First-principles data

- monoclinic In2SrBa2As3P in Cm: HSE unit cell volume (Z = 2) 535.0 Å³
- tetragonal Be2MnP2 in P-4m2: r2SCAN+rVV10 unit cell volume 75.30 Å³, number of formula units Z 1